Computed values

crystal; symmetry; theory; result
CaLaPt2Si2; P-3m1; DFT (r2SCAN); "E_hull 56 meV/atom; E_coh per atom 5.56 eV per atom; DOS at E_F 0.78 per eV per atom; bare Sommerfeld coefficient 11.04 mJ/(mol K²); density 7.97 g/cm³; SOC-corrected formation energy -1.093 eV per atom"
Nb2CoAu; P4/mmm; DFT (r2SCAN); "E_hull 27 meV/atom; E_coh per atom 5.38 eV per atom; DOS at E_F 0.77 per eV per atom; bare Sommerfeld coefficient 7.24 mJ/(mol K²); density 11.59 g/cm³; SOC-corrected formation energy -0.147 eV per atom"
NiIn2Te4; P1; r2SCAN+rVV10; "E_hull 70 meV/atom; E_coh per atom 3.18 eV per atom; DOS at E_F 0.04 per eV per atom; bare Sommerfeld coefficient 0.63 mJ/(mol K²); density 5.91 g/cm³; SOC-corrected formation energy -0.288 eV per atom"
Sc4Ni2Ir; R-3m; DFT (r2SCAN); "E_hull 46 meV/atom; E_coh per atom 5.24 eV per atom; DOS at E_F 0.42 per eV per atom; bare Sommerfeld coefficient 7.00 mJ/(mol K²); density 6.51 g/cm³; SOC-corrected formation energy -0.591 eV per atom"
Ba2CuAu6Sn; C2/m; DFT (r2SCAN); "E_hull 71 meV/atom; E_coh per atom 3.66 eV per atom; DOS at E_F 0.34 per eV per atom; bare Sommerfeld coefficient 8.0 mJ/(mol K²); density 10.62 g/cm³; SOC-corrected formation energy -0.481 eV per atom"
HgAsP; Cm; r2SCAN+rVV10; "E_hull 41 meV/atom; E_coh per atom 2.41 eV per atom; DOS at E_F 0.16 per eV per atom; bare Sommerfeld coefficient 1.14 mJ/(mol K²); density 7.45 g/cm³; SOC-corrected formation energy 0.031 eV per atom"
RbUSeS; R3m; r2SCAN+rVV10; "E_hull 25 meV/atom; E_coh per atom 4.81 eV per atom; DOS at E_F 0.10 per eV per atom; bare Sommerfeld coefficient 0.96 mJ/(mol K²); density 6.01 g/cm³; SOC-corrected formation energy -1.637 eV per atom"
Nb5Si4; P41212; DFT (r2SCAN); "E_hull 44 meV/atom; E_coh per atom 6.29 eV per atom; DOS at E_F 0.58 per eV per atom; bare Sommerfeld coefficient 12.42 mJ/(mol K²); density 6.74 g/cm³"